Simulation summary

1. HgGa4Sb4Te [R3m, rhombohedral], tellurium vacancy (VTe): r2SCAN+rVV10 with HSE06 band edges (-1/0) CTL above the VBM 0.20 eV, (-1/0) CTL below the CBM 0.37 eV, (-2/-1) CTL above the VBM 0.33 eV, (-2/-1) CTL below the CBM 0.25 eV
2. defect chalcopyrite HgAl2Se4, aluminum antisite on the mercury site (AlHg): DD-RSH-CAM (remark: further charges may be stable) (0/+1) CTL above the VBM 2.88 eV, (0/+1) CTL below the CBM 0.02 eV
3. chalcopyrite copper indium ditelluride, copper self-interstitial (Cu_i): r2SCAN+rVV10 with HSE06 band edges (0/+1) CTL above the VBM 1.01 eV, (0/+1) CTL below the CBM 0.01 eV
4. K2(OH)Br [P21/m, monoclinic], barium substitutional on potassium (BaK), atomic position 2e: 0.21, 0.25, 0.97: r2SCAN with HSE06 band edges (remark: further charges may be stable) (0/+1) CTL above the VBM 4.99 eV, (0/+1) CTL below the CBM 0.18 eV